Computed values

Ag2BaSe2SiTe2 [C2]
functional: r2SCAN+rVV10
ΔE(VB1–VB2): 1.60 eV

B-type Dy2O3, (20-1) surface
functional: r2SCAN
remark: 4f levels left out
valence band maximum below the vacuum level: 6.45 eV

Au2GaScZn2 [P-3m1]
functional: r2SCAN
B0: 104 GPa

CrNb5 [Cmmm]
functional: PBEsol
E_f: 0.06 eV per atom

Al2N6W3 [P6_3/mcm]
functional: r2SCAN
total magnetic moment per atom: 0.00 Bohr magnetons per atom

IrLu2Ni3 [R-3m], with the lattice vectors of Sc2IrNi3
functional: HSE06
electronic density of states near the Fermi level (within about 0.2 eV): 0.494 states/eV per atom

orthorhombic InLaO3 [Pnma]
functional: r2SCAN
remark: without LO-TO splitting
highest optical phonon frequency at Γ: 611 1/cm

Bi2LaPd [P4/nmm]
functional: r2SCAN+rVV10
N(EF) including spin-orbit coupling: 0.60 per eV per atom

Cr2O5Sr [P2_1/m]
functional: HISS
largest on-site spin moment: 1.643 Bohr magnetons

Al3As5Ba3 [R-3c], Mg_Al center, crystallographic site 18e, x/a = 0.27, y/b = 0, z/c = 0.25
functional: r2SCAN+rVV10 with HSE06 band edges
(0/1-) level relative to the valence band maximum: 0.14 eV
(0/1-) level's depth below the conduction band minimum: 1.81 eV

Gd3Y5O12 [P1], interstitial C
functional: r2SCAN
C-induced change in net cell magnetic moment (one atom added): 0.00 Bohr magnetons

amorphous As29Ge22Sb10Te39
functional: r2SCAN+rVV10
remark: a learned potential made the glass
mass density ρm: 5.39 g/cc

Sc3Zr [P4/mmm]
functional: LDA
B0: 68 GPa

Fe2LuSi2 [I4/mmm]
functional: HISS
volume per atom: 14.0 Å^3/atom

TiTa2Si [Cmcm]
functional: r2SCAN
density of states at the Fermi level: 0.57 per eV per atom

NaPaOS2 [Cmcm]
functional: HSE06
theoretical band gap: 1.94 eV